PBE predicts that Mo3S5Te3Ti (No. 156) has a net moment of 0.00 μB/formula unit.
r2SCAN+rVV10 predicts that IrWSe5 (P21) (remark: the magnetic order is undecided) has a total spin moment of 0.10 μB/formula unit.
HSE06+D3 gives alpha-MoO3 (No. 62) a magnetic moment per formula unit of 0.00 μB.
r2SCAN predicts that Sm3SbO3 (C2/m) (remark: 4f moments left out) has a magnetic moment of 0.00 μB per formula unit.